When PtCu4Ti5 (P4/mmm, no. 123) is calculated with r²SCAN, the conventional cell volume is 146.5 Å³, the number of formula units Z is 1 and the volume per atom is 14.65 Å³.
When ZrPdF6 (R-3, no. 148) is calculated with r²SCAN, the conventional cell volume (hexagonal axes) is 369.6 Å³ and the number of formula units Z is 3.
We ran PET-OMAD-S (machine-learned potential) on NaKS (Pnma, no. 62) and found that its conventional cell volume is 403.9 Å³ and its number of formula units Z is 4.
We ran GGA-PBEsol on BaPb3 (R-3m) and found that its conventional cell volume (hexagonal axes) is 1168 Å³ and its number of atoms in the cell is 36.
When Fe8PtGa7Te8O48 (P312) is calculated with HSE06, the conventional cell volume is 766.1 Å³ and the number of atoms in the cell is 72.
We ran r²SCAN on TaLaON2 (I2_12_12_1, no. 24) and found that its conventional cell volume is 265.2 Å³ and its number of atoms in the cell is 20.
When ZnCdSnO3 (P-3m1, no. 164) is calculated with HSE06, the conventional cell volume is 154.6 Å³, the number of atoms in the cell is 12 and the volume per atom is 12.89 Å³.
When LiScSSe (R3m, no. 160) is calculated with PET-MAD-S 1.6 (machine-learned potential), the conventional cell volume (hexagonal axes, 12 atoms) is 255.4 Å³ and the volume per atom is 21.29 Å³.
When HfSiGe2O8 (P2/m, no. 10) is calculated with r²SCAN, the conventional cell volume is 116.4 Å³ and the number of atoms in the cell is 12.
We ran optPBE-vdW on C3N (Cmmm, no. 65) and found that its conventional cell volume (16 atoms) is 205.4 Å³.
When SnV4Te8 (F-43m, no. 216) is calculated with optPBE-vdW, the conventional cell volume is 1429 Å³ and the number of atoms in the cell is 52.
We ran GGA-PBEsol on BaMgSbH (P4/nmm) and found that its conventional cell volume is 195.0 Å³ and its number of atoms in the cell is 8.
When GaCuSe2 (P-4m2, no. 115) is calculated with r²SCAN, the conventional cell volume is 87.16 Å³ and the number of atoms in the cell is 4.
We ran SG4 on CdZn2CuTi2MgSi2 (Amm2, no. 38) and found that its conventional cell volume is 276.7 Å³ and its number of formula units Z is 2.
We ran AM05 on SnGe (Pmna, no. 53) and found that its conventional cell volume (8 atoms) is 230.7 Å³.
When ferberite (WFeO4) is calculated with GGA-PBEsol, the conventional cell volume (Z = 2) is 129.7 Å³.